Compound & Space group & Method & Result \\
\hline
Rb2NiAs2 & Cmcm & r²SCANh & volume of the unit cell 579.2 Å³; number of formula units Z 4; volume per atom 28.96 Å³ \\
AlAu2 & Fm-3m, #225 & LDA & volume of the unit cell (12 atoms) 210.8 Å³ \\
ZnMgO2 & R-3m, #166 & LDA & volume of the unit cell (hexagonal axes) 112.4 Å³; number of formula units Z 3 \\
W & Im-3m & N12 & volume of the unit cell (2 atoms) 31.53 Å³ \\
PtCuPrO4 & C2/c, #15 & GGA-PBE & volume of the unit cell (Z = 4) 353.4 Å³ \\
rhombohedral Bi2Se3 & R-3m & PBE+D3(BJ) & volume of the unit cell (hexagonal axes, 15 atoms) 422.9 Å³ \\
MoP & P63/mmc & LDA & volume of the unit cell 55.89 Å³; number of atoms in the cell 4 \\
MoLa2O6 & Ccce, #68 & r²SCAN & volume of the unit cell (36 atoms) 540.4 Å³ \\
CsHgTlCl6 & P312 & r²SCAN & volume of the unit cell (Z = 1) 319.2 Å³; volume per atom 35.46 Å³ \\
monoclinic copper difluoride & P21/c, #14 & SCAN & volume of the unit cell 68.16 Å³; number of atoms in the cell 6; volume per atom 11.36 Å³ \\
cubic Cu5Lu & - & r²SCAN & volume of the unit cell 329.3 Å³; number of atoms in the cell 24 \\
Cu3BeO4 & P-43m, #215 & SevenNet-0 (machine-learned potential) & volume of the unit cell 82.28 Å³; number of atoms in the cell 8 \\
delafossite CuInO2 & R-3m & r²SCAN & volume of the unit cell (hexagonal axes, Z = 3) 165.1 Å³; volume per atom 13.76 Å³ \\
ordered Zr0.5Ti0.5O2 & I-4m2, #119 & CHGNet 0.3.0 (machine-learned potential) & volume of the unit cell 159.4 Å³; number of atoms in the cell 12 \\
ThCuTlSe3 & Cmcm, #63 & r²SCAN & volume of the unit cell 667.4 Å³; number of atoms in the cell 24; volume per atom 27.81 Å³ \\
BiAsS3 & Pnma & r²SCAN+rVV10 & volume of the unit cell (20 atoms) 495.8 Å³ \\